Computed values

SmMnSbO [P4/nmm] was studied in DFT-r2SCAN, where its mean Bader basin volume (Sm) equals 17.4 Å³, its mean Bader basin volume (Mn) equals 15.0 Å³, its mean Bader basin volume (Sb) equals 35.5 Å³ and its mean Bader basin volume (O) equals 13.5 Å³. Zr2CoIr3In2 intermetallic [C222] was studied in PBEsol+DMFT, where its computed band gap equals 0.0 eV.